DFT results

F$_2$Pd (Fm$\bar{3}$m) by rSCAN -> density of states within about 0.2 eV of the Fermi level 1.863 states/eV per atom, mean Fermi velocity 1.666 10⁵ m/s, energy relative to the rutile structure 240.0 meV/atom
Sr2OSe (P21/c) by r2SCAN+rVV10 -> mean electron mass 0.38 electron masses
MgBr2·6H2O (C2/m) by r2SCAN+SOC -> valence spin splitting 0.00 meV, valence spin splitting coefficient α 0.00 eV Å, conduction spin splitting 0.00 meV, conduction spin splitting coefficient α 0.00 eV Å
Mo$_3$O$_8$V (Pmm2) by PBEsol+DMFT -> largest lasting moment of a d shell in the paramagnet 1.316 μB, largest instantaneous moment of a d shell 1.975 μB, mass enhancement of the quasiparticles 2.774
Al$_{0.7}$Ti$_{0.3}$O$_{1.65}$/1L-WS$_2$ by dielectric-dependent PBE0 (remark: a learned potential made the glass; this method failed its lab check) -> calculated insulator gap 6.059 eV
Ag$_2$CaO$_{12}$V$_4$ (P4/nbm), p-type carriers by HSE06+SOC (remark: The holes are so heavy that they may hop rather than move in bands, which the calculation assumes) -> Seebeck coefficient at 300 K (doping 1e+18 per cm³) 662 μV/K, Seebeck coefficient at 300 K (doping 1e+19 per cm³) 464 μV/K, Seebeck coefficient at 300 K (doping 1e+20 per cm³) 273 μV/K, Seebeck coefficient at 300 K (doping 1e+21 per cm³) 116 μV/K
Br$_6$K$_3$Sn (R$\bar{3}$), 119Sn Mössbauer parameters by r2SCAN+rVV10 -> mean isomer shift against CaSnO3 or SnO2 2.65 mm/s
YFe2Ge2 (I4/mmm), on the lattice of YPt2Ge2 by PBEsol+DMFT -> largest lasting moment of a d shell in the paramagnet 1.400 μB, largest instantaneous moment of a d shell 2.180 μB, mass enhancement of the quasiparticles 2.601
Ni$_2$Ti$_2$Zn$_3$ (R$\bar{3}$m) by r2SCAN -> width of hyperbolic range 0.00 eV, mean interband ε2 from 800 to 2500 nm 35
O$_9$TlU$_3$ (Cmmm) by r2SCAN+U -> volume 18.0 Å³ per atom
Ba$_2$CaS$_3$SeSn (Pm) by HSE06 (remark: doubtful: it includes the strain energy of another functional's geometry) -> energy of mixing from Ba2CaSnSe4 and Ba2CaSnS4 in the P2/m structure 6.785 meV/atom
Pt2AuZn3 (P4/mmm), at 3 GPa by CHGNet 0.3.0 (machine-learned potential) (remark: doubtful: it relaxed to a cell whose proportions differ from the given one's by over 8%; without LO-TO splitting) -> top optical phonon 170 cm⁻¹